DFT results

CsTlAg2Br3Cl (P1) | PET-MAD-S 1.6 (machine-learned potential) | volume of the unit cell (Z = 1): 278.0 Å³